Simulation summary

crystal & symmetry & method & result \\
\hline
RuNiGe2 & P21/m, No. 11 & rSCAN & unit cell volume 113.2 Å³; number of atoms in the cell 8 \\
RbCoRhSe3 & P21/m, No. 11 & DFT-r2SCAN & volume of the conventional unit cell (12 atoms) 290.8 Å³; volume per atom 24.23 Å³ \\
YPt2Cu & P4/mmm, No. 123 & DFT-PBEsol & volume of the unit cell (Z = 1) 65.10 Å³ \\
ZrPd3Au2 & Cmmm, No. 65 & DFT-HSE06 & unit cell volume 198.0 Å³; number of atoms in the cell 12 \\
Ba2ThCu2S5 & C2/m, No. 12 & DFT-PBEsol & unit-cell volume (Z = 2) 457.9 Å³; volume per atom 22.90 Å³ \\
MgBeSe2 & P-4m2, No. 115 & DFT-PBEsol & volume of the unit cell 84.72 Å³; number of formula units Z 1 \\
WMo2N3 & P63/mcm, No. 193 & DFT-r2SCAN & unit cell volume (24 atoms) 240.5 Å³ \\
hexagonal lanthanum chloride & - & PET-MAD-S 1.6 (machine-learned potential) & cell volume (8 atoms) 215.5 Å³ \\
Y3ZnN & Pm-3m & DFT-r2SCAN & volume of the conventional unit cell 108.2 Å³; number of atoms in the cell 5 \\
SrLa4Se5 & I4/mmm, No. 139 & DFT-PBEsol & volume of the conventional unit cell (Z = 2) 551.8 Å³ \\
RbCaCO3F & P-6m2, No. 187 & DFT-r2SCAN & volume of the unit cell 104.7 Å³; number of atoms in the cell 7 \\
La4SiSbTe2 & P2/m & r²SCAN+rVV10 & unit cell volume 267.0 Å³; number of atoms in the cell 8 \\
AuSnSb8 & R-3m, No. 166 & DFT-r2SCAN & unit-cell volume (hexagonal axes) 836.1 Å³; number of atoms in the cell 30; volume per atom 27.87 Å³ \\
RhCu9Al8 & R-3m, No. 166 & DFT-r2SCAN & unit-cell volume (hexagonal axes) 736.0 Å³; number of formula units Z 3 \\
CaNb2O6 & C2/m & DFT-r2SCAN & cell volume 248.0 Å³; number of atoms in the cell 18; volume per atom 13.78 Å³ \\
Ca2CoO3 & P-3m1, No. 164 & PET-OMat-S (machine-learned potential) & conventional cell volume 75.05 Å³; number of atoms in the cell 6; volume per atom 12.51 Å³ \\